Q: What does DFT-PBEsol give for HfGeSe in P4/nmm?
A: The elastic stiffness c44 is 85.09 GPa, the ν_VRH is 0.233, the polycrystalline longitudinal sound velocity is 4.807 km s⁻¹, the polycrystalline transverse sound velocity is 2.838 km s⁻¹ and the Debye temperature (elastic) is 355.5 K.

Task: estimate the PET-OMat-S (machine-learned potential) result for ZrSiC2 in P63mc.
Answer: elastic stiffness c44 25.79 GPa, ν_VRH 0.344, polycrystalline longitudinal sound velocity 7.134 km s⁻¹, polycrystalline transverse sound velocity 3.474 km s⁻¹ and Debye temperature (elastic) 487.3 K

Task: estimate the MACE-MPA-0 (machine-learned potential) result for NiIr7 in I4/mmm (on the lattice of NiCu7).
Answer: elastic stiffness c44 405.8 GPa, ν_VRH 0.320, polycrystalline longitudinal sound velocity 7.485 km s⁻¹, polycrystalline transverse sound velocity 3.854 km s⁻¹ and Debye temperature (elastic) 563.1 K

Q: What does PET-OMat-S (machine-learned potential) give for Ga7P4N3 in R3m?
A: The elastic stiffness c44 is 50.71 GPa, the ν_VRH is 0.245, the empirical Vickers hardness estimate is 8.476 GPa, the polycrystalline longitudinal sound velocity is 6.005 km s⁻¹, the polycrystalline transverse sound velocity is 3.489 km s⁻¹ and the Debye temperature (elastic) is 449.8 K.

Task: estimate the PET-OMAD-S (machine-learned potential) result for VPt4 in I4/m.
Answer: elastic stiffness c44 130.2 GPa, ν_VRH 0.339, polycrystalline longitudinal sound velocity 4.628 km s⁻¹, polycrystalline transverse sound velocity 2.282 km s⁻¹ and Debye temperature (elastic) 312.9 K

Task: estimate the PET-OMAD-S (machine-learned potential) result for Cs2GeCl5Br in I4mm.
Answer: elastic stiffness c44 8.15 GPa, ν_VRH 0.256, polycrystalline longitudinal sound velocity 2.375 km s⁻¹, polycrystalline transverse sound velocity 1.360 km s⁻¹ and Debye temperature (elastic) 144.4 K

Q: What does PET-MAD-S 1.6 (machine-learned potential) give for NaIn3Sb2Te2 in P-4m2?
A: The elastic stiffness c44 is 1.68 GPa, the ν_VRH is 0.409, the polycrystalline longitudinal sound velocity is 2.835 km s⁻¹, the polycrystalline transverse sound velocity is 1.113 km s⁻¹ and the Debye temperature (elastic) is 113.0 K.

Task: estimate the PET-OMat-S (machine-learned potential) result for V2Sb in I4/mmm.
Answer: elastic stiffness c44 63.29 GPa, ν_VRH 0.321, polycrystalline longitudinal sound velocity 5.397 km s⁻¹, polycrystalline transverse sound velocity 2.773 km s⁻¹ and Debye temperature (elastic) 367.4 K

Task: estimate the PET-OMAD-S (machine-learned potential) result for AlB4N5 in I-4m2.
Answer: elastic stiffness c44 233.2 GPa, ν_VRH 0.203, empirical Vickers hardness estimate 35.36 GPa, polycrystalline longitudinal sound velocity 13.42 km s⁻¹, polycrystalline transverse sound velocity 8.194 km s⁻¹ and Debye temperature (elastic) 1431 K

Q: What does MACE-MPA-0 (machine-learned potential) give for Ti2VW3 in P4/mmm?
A: The elastic stiffness c44 is 37.68 GPa, the ν_VRH is 0.387, the polycrystalline longitudinal sound velocity is 4.378 km s⁻¹, the polycrystalline transverse sound velocity is 1.880 km s⁻¹ and the Debye temperature (elastic) is 253.5 K.

Task: estimate the PET-OMat-S+D3(BJ) (machine-learned potential) result for ordered BeCd0.5Hg0.5Se2 in I-4.
Answer: elastic stiffness c44 37.98 GPa, ν_VRH 0.299, polycrystalline longitudinal sound velocity 4.059 km s⁻¹, polycrystalline transverse sound velocity 2.172 km s⁻¹ and Debye temperature (elastic) 258.4 K

Q: What does MACE-MPA-0 (machine-learned potential) give for CeNiCd in P-62m?
A: The elastic stiffness c44 is 39.38 GPa, the ν_VRH is 0.343, the polycrystalline longitudinal sound velocity is 3.560 km s⁻¹, the polycrystalline transverse sound velocity is 1.741 km s⁻¹ and the Debye temperature (elastic) is 210.9 K.

Q: What does PET-OMAD-S (machine-learned potential) give for V3MoRu2 in P4/mmm?
A: The elastic stiffness c44 is 86.71 GPa, the ν_VRH is 0.331, the polycrystalline longitudinal sound velocity is 6.233 km s⁻¹, the polycrystalline transverse sound velocity is 3.131 km s⁻¹ and the Debye temperature (elastic) is 440.3 K.

Task: estimate the DFT-PBEsol result for In4Al2PSb5 in P3m1.
Answer: elastic stiffness c44 18.92 GPa, ν_VRH 0.297, empirical Vickers hardness estimate 3.385 GPa, polycrystalline longitudinal sound velocity 3.894 km s⁻¹, polycrystalline transverse sound velocity 2.091 km s⁻¹ and Debye temperature (elastic) 221.0 K

Task: estimate the DFT (LDA) result for ordered Ga0.5Al0.5As0.5Sb0.5 in P3m1.
Answer: elastic stiffness c44 28.64 GPa, ν_VRH 0.263, empirical Vickers hardness estimate 5.249 GPa, polycrystalline longitudinal sound velocity 4.733 km s⁻¹, polycrystalline transverse sound velocity 2.684 km s⁻¹ and Debye temperature (elastic) 302.9 K

Q: What does DFT-r2SCAN give for Ta3RhFe2Al3 in P-62m?
A: The elastic stiffness c44 is 125.2 GPa, the ν_VRH is 0.320, the polycrystalline longitudinal sound velocity is 5.505 km s⁻¹, the polycrystalline transverse sound velocity is 2.835 km s⁻¹ and the Debye temperature (elastic) is 387.0 K.